DFT results

Within r2SCAN+rVV10, Bi3CsTi11 (space group #164) is found to have a unit cell volume of 665.1 Å³ and a number of formula units Z of 2.
Within BEEF-vdW, Au8CaPd2Sr (space group #44) is found to have a unit cell volume (24 atoms) of 520.6 Å³.
Within DFT (PBEsol), NaInS2 (space group Pna21) is found to have a unit cell volume (16 atoms) of 427.0 Å³ and a volume per atom of 26.69 Å³.
Within DFT-LDA, InTe (space group #160) is found to have a unit cell volume (hexagonal axes, Z = 6) of 404.5 Å³.
Within r2SCAN meta-GGA, V5WSi2 (space group P-4) is found to have a unit cell volume (Z = 4) of 435.5 Å³.
Within r2SCAN+rVV10, CoMgTe3 (space group #31) is found to have a unit cell volume (80 atoms) of 1894 Å³.
Within HISS, GeRu3 (space group #221) is found to have a unit cell volume (4 atoms) of 56.57 Å³.
Within PBEsol+U, zircon-type DyO4V is found to have a unit cell volume of 317.1 Å³ and a number of atoms in the cell of 24.